{"compound": "LiLa4RhO8", "space_group": "Cmmm", "method": "r2SCAN", "O 2p orbital occupancy per atom": 4.8, "occupied O 2p band centre relative to the VBM [eV]": -2.44}
{"compound": "triclinic C₁₆H₂₀CuN₁₄", "space_group": "P-1", "method": "r2SCAN+rVV10", "B/G": 2.69, "longitudinal acoustic velocity [km s⁻¹]": 4.14, "sound velocity vT (shear mode) [km s⁻¹]": 2.06, "average elastic wave velocity vm [km s⁻¹]": 2.32, "Debye temperature [K]": 335, "minimum phonon thermal conductivity [W/(m K)]": 1.1}
{"compound": "rhombohedral CuLiNi₂Sc₂Sn₂", "space_group": "R3m", "method": "r2SCAN", "ΔEf [eV per atom]": -0.5}
{"compound": "tetragonal AlInPSb", "space_group": "P-4m2", "system": "on the lattice of GaAlPSb", "method": "PBEsol", "bulk elastic modulus [GPa]": 93}